| crystal | space group | case | method | remark | result | observed |
|---|---|---|---|---|---|---|
| Sn₂Pd₇SrP₂ | C2/m | - | r2SCAN | - | theoretical Eg (with SOC) 0.00 eV | - |
| Zn₄TiMg | Pmmm | - | r2SCAN | - | Ti 3d projected DOS at the Fermi level (states/eV per Ti atom) 0.90; Zn 3d projected DOS at the Fermi level (states/eV per Zn atom) 0.008 | - |
| AuBiS2 | R-3m | +1.5% biaxial strain in the (0001) plane | WC | - | minimum optical phonon frequency ω_min at the Γ point (imaginary modes negative) 43.08 cm-1 | - |
| Li2NbF6 | P-31m | neutral F vacancy, F-rich | r2SCAN | - | energy of formation 5.9 eV | - |
| Zn₃Mg₂Ba₂ | C2/m | - | r2SCAN | - | resistivity × MFP, worst axis 27.4 ×10⁻¹⁶ Ω m² | - |
| MnTl₂Sb₂Se₆ | C2/m | - | r2SCAN+rVV10 | - | spontaneous magnetization 0.12 T; degree of spin polarisation at the Fermi energy 61 % | - |
| NiTlAtO₆ | P312 | - | r2SCAN+U | - | interband ε2 at 3 eV 3.6; interband ε2 at 5 eV 4.0 | - |
| Nb₂MnSr₃O₉ | P3̄m1 | - | r2SCAN+SOC | - | MAE/V 0.0078 MJ/m³; E_MCA 0.0097 meV per magnetic atom | - |
| BaSr3O4 | Cmmm | - | r2SCAN | - | average linear thermal expansivity at room temperature 13.5 ppm/K; mean CLTE, 300 K to 1000 K 14.3 ppm/K; fully quasi-harmonic thermal expansion coefficient at room temperature 14.4 ppm/K; mean Gruneisen coefficient γ(300 K) 1.68; isochoric temperature derivative of pressure at room temperature 3.5 MPa/K; ZPE-induced relative change in equilibrium volume 0.61 % of volume | - |
| WMoC | P-3m1 | - | PBEsol | - | density of electronic states g(E) within roughly 0.2 eV on either side of the Fermi level 0.478 states/eV per atom; Voigt–Reuss–Hill shear modulus 155.7 GPa; Hill Young's modulus EH 399.9 GPa; second-order elastic constant C11 522.0 GPa; second-order elastic constant C12 158.2 GPa; second-order elastic constant C13 226.1 GPa | - |
| Bi12SiO20 | I23 | Si vacancy | r2SCAN with HSE06 band edges | further charges may be stable | no. of unpaired e⁻ (charge +2) 0.00; no. of unpaired e⁻ (charge +1) 1; no. of unpaired e⁻ (charge -4) 0.00 | - |
| CdZn4Te4S | Imm2 | - | HSE06 | - | ε∞ 6.94; optical index n 2.63; Δn 0.022; below-gap reflectance 0.202; electronic polarizability 43.4 Å³ per formula unit | - |
| SnMg₂SiN₄ | Pc | Al-on-Sn substitution (Al_Sn) | r2SCAN+rVV10, against HSE06's band edges | - | energy of the defect's acceptor level (E_VBM = 0) 0.93 eV; depth of the defect's deepest level from the nearer band edge 0.93 eV | - |
| Y₅Se₆ | C2/m | - | r2SCAN+rVV10 | - | second-order elastic constant C11 123 GPa; second-order elastic constant C12 32.2 GPa; second-order elastic constant C13 49.1 GPa; second-order elastic constant C22 124 GPa; second-order elastic constant C23 49.1 GPa; second-order elastic constant C33 107 GPa | - |
| cinnabar-type CdTe | P3121 | - | LDA | doubtful: the gap is so narrow that the bands may be crossed or inverted | theoretical bandgap 0.0 eV | CdTe (zinc blende, F-43m): band gap = 1.5 eV |
| Cu₂Sr₄O₇ | P2₁/c | - | r2SCAN | - | F_vib including zero-point energy at 50 K 53 meV atom⁻¹; F_vib including zero-point energy at 100 K 51 meV atom⁻¹; F_vib including zero-point energy at 200 K 40 meV atom⁻¹; F_vib including zero-point energy at 298 K 20 meV atom⁻¹; F_vib including zero-point energy at 600 K -81 meV atom⁻¹; F_vib including zero-point energy at 1000 K -271 meV atom⁻¹ | - |